First-principles data

With rigid-ion Morse (force field), we obtain for SnSi3O8 (Fmm2) a volume of the conventional unit cell of 976.8 Å³ and a number of formula units Z of 4. With DFT-r2SCAN, we obtain for Pb5S2Se3 (R3m) a unit cell volume (hexagonal axes) of 1097 Å³ and a number of atoms in the cell of 30. Calculations on lead (Pb) (Fm-3m) with DFT-r2SCAN yield a unit-cell volume of 124.7 Å³ and a number of atoms in the cell of 4. Calculations on Ca4MgAl2Si3O14 (P1) with DFT-r2SCAN yield a volume of the unit cell (Z = 1) of 302.4 Å³. Calculations on Ca2Ta15O32 (R-3) with DFT-r2SCAN yield a cell volume (hexagonal axes) of 1846 Å³ and a number of atoms in the cell of 147. Calculations on tetragonal NaNbO3 (P4/mbm) with PET-OMAD-S+D3(BJ) (machine-learned potential) yield a unit cell volume (10 atoms) of 116.2 Å³ and a volume per atom of 11.62 Å³. With HSE06+D3, we obtain for ilmenite SnTiO3 a cell volume V (hexagonal axes, 30 atoms) of 438.0 Å³. With optB86b-vdW, we obtain for 2H-BaNiO3 (P63/mmc) a cell volume V of 131.1 Å³ and a number of formula units Z of 2. With DFT-r2SCAN, we obtain for Tc2LaSi2 (I4/mmm) a unit cell volume of 184.4 Å³ and a number of atoms in the cell of 10. Calculations on AlO4N (P21/m) with r2SCAN+rVV10 yield a volume of the unit cell of 138.5 Å³, a number of atoms in the cell of 12 and a volume per atom of 11.54 Å³. With DFT-r2SCAN, we obtain for TlLi3Cl6 (R3) a volume of the unit cell (hexagonal axes, 30 atoms) of 637.5 Å³. Calculations on HgTe (F-43m) with MACE-MPA-0 (machine-learned potential) yield a unit cell volume of 296.5 Å³ and a number of formula units Z of 4. With PET-MAD-S 1.6 (machine-learned potential), we obtain for HgBaAsH (P4/nmm) a unit cell volume of 185.4 Å³ and a number of formula units Z of 2. With PET-OMat-S (machine-learned potential), we obtain for manganese selenide (MnSe) (R-3m) a cell volume (hexagonal axes) of 119.6 Å³, a number of formula units Z of 3 and a volume per atom of 19.93 Å³. With rigid-ion Morse (force field), we obtain for Sn3ZrO8 (I-42m) a volume of the unit cell of 274.4 Å³ and a number of atoms in the cell of 24. With DFT-PBEsol, we obtain for Co3Ni2Si10 (C2/m) a volume of the conventional unit cell (Z = 2) of 378.3 Å³. With PET-OMat-S (machine-learned potential), we obtain for CsSbTe2 (R3m) a unit cell volume (hexagonal axes) of 488.0 Å³ and a number of atoms in the cell of 12. With DFT-r2SCAN, we obtain for NaRhSe2 (R-3m) a unit cell volume (hexagonal axes) of 244.2 Å³ and a number of formula units Z of 3. Calculations on X2-YSO with RPBE yield a cell volume V (Z = 8) of 908.8 Å³ and a volume per atom of 14.20 Å³. Calculations on Cd2MgSb2 (P-3m1) with DFT-PBEsol yield a cell volume of 130.0 Å³ and a number of atoms in the cell of 5. Calculations on CoTiZrSi2 (I-4m2) with DFT-PBE yield a unit cell volume (10 atoms) of 154.5 Å³. Calculations on NiPt2Pd (P4/mmm) with DFT-r2SCAN yield a cell volume (Z = 1) of 56.51 Å³. Calculations on Ti2Ge (P-62m) with DFT-r2SCAN yield a cell volume V (9 atoms) of 146.2 Å³. With rev-vdW-DF2, we obtain for TiSe5 (Cmcm) a unit cell volume (Z = 4) of 581.8 Å³. Calculations on ZnCu2Si (R-3m) with DFT-r2SCAN yield a conventional cell volume (hexagonal axes, Z = 3) of 148.9 Å³. With SevenNet-l3i5 (machine-learned potential), we obtain for PdSr2O4 (Cmmm) a conventional cell volume (14 atoms) of 242.4 Å³. Calculations on Pd4Hf3Mg (P4/mmm) with DFT-r2SCAN yield a volume of the unit cell (Z = 1) of 141.8 Å³. With WC, we obtain for BiBaO2Cl (Cmcm) a cell volume V (Z = 4) of 432.6 Å³. With DFT-PBEsol, we obtain for Pb3PtSe3Te (P4/mmm) a unit cell volume (Z = 1) of 208.9 Å³ and a volume per atom of 26.11 Å³. With DFT-r2SCAN, we obtain for rhombohedral AlBiO3 (R3c) a volume of the conventional unit cell (hexagonal axes, 30 atoms) of 333.3 Å³. With SevenNet-0 (machine-learned potential), we obtain for C54 titanium digermanide a unit cell volume of 387.9 Å³, a number of atoms in the cell of 24 and a volume per atom of 16.16 Å³. Calculations on AlNiMoW (F-43m) with BEEF-vdW yield a volume of the unit cell (16 atoms) of 232.1 Å³.